First-principles data

When hexagonal Ta₂W₂MoN₅ in No. 187 is calculated with r2SCAN, the electronic DOS in a window of about ±0.4 eV centered on the Fermi energy is 0.371 states/eV per atom. When K2U3WO12 in P-1 is calculated with r2SCAN+U, the total magnetic moment per atom is 0.00 μ_B/atom. We ran r2SCAN+U on BaYCoMnO5 in P4mm and found that its V_zz(Co) is 7.64 ×10²¹ V/m², its EFG asymmetry (Co) is 0.84, its Co quadrupolar coupling constant C_Q (absolute value) is 77.6 MHz, its frequency of the uppermost Co NQR line is 15.4 MHz, its V_zz(Mn) is -1.70 ×10²¹ V/m² and its EFG asymmetry (Mn) is 0.01. When Ba2Pd6InSi in R-3m is calculated with r2SCAN, the ρλ figure of merit along the worst transport axis is 37.9 ×10⁻¹⁶ Ω m². When tetragonal Ag₂Si in No. 129 is calculated with HSE06, the computed E_gap is 0.00 eV. We ran r2SCAN on a dilute Se dopant in orthorhombic TiCoAs in No. 62 (remark: it replaces As) and found that its ΔH_soln (at solute saturation) is 0.93 eV and its volume change is 0.0 Å³ per solute atom. We ran r2SCAN on orthorhombic GdCoGa₂ in No. 65 and found that its saturation magnetic polarisation J_s is 0.00 T and its modulus of the electron spin polarization P(E_F) is 0.00 %. When hexagonal Ba₂LaIn₄B₄N₄ in No. 187 is calculated with PBEsol, the bulk elastic modulus is 66 GPa.